Simulation summary

Within PBE+D3, rock-salt LiCl is found to have a cell volume V (Z = 4) of 133.3 Å³.
GeSi2N4 (Pm) was studied in GGA-PBE, where its cell volume V equals 157.8 Å³ and its number of atoms in the cell equals 14.
tetragonal ordered Hf0.8Ti0.2N (I4/mmm, #139) was studied in r²SCAN, where its cell volume V (20 atoms) equals 223.5 Å³ and its volume per atom equals 11.18 Å³.
Within MS-PBEl, Al8C2S7O (Cm) is found to have a cell volume V of 685.4 Å³, a number of atoms in the cell of 36 and a volume per atom of 19.04 Å³.
tetragonal BaFeNiP2 (I-4m2, #119) was studied in r²SCAN, where its cell volume V equals 186.5 Å³ and its number of atoms in the cell equals 10.
Within r²SCAN+U, monoclinic TlCrF4 (C2/c, #15) is found to have a cell volume V of 350.4 Å³, a number of formula units Z of 4 and a volume per atom of 14.60 Å³.
Within GGA-PBE, orthorhombic Ba2Lu2O4Te (Cmmm, #65) is found to have a cell volume V of 383.6 Å³ and a number of formula units Z of 2.
rhombohedral BaCaBiPO6 (R3, #146) was studied in MACE-MPA-0+D3(BJ) (machine-learned potential), where its cell volume V (hexagonal axes, 30 atoms) equals 393.9 Å³.